CaMgIn (Pnma) was studied in DFT-r2SCAN, where its formation energy equals -0.41 eV/atom.

Within DFT-PBEsol, ordered Sr0.25Ca0.75O (Pm-3m) is found to have a formation energy of -2.97 eV/atom.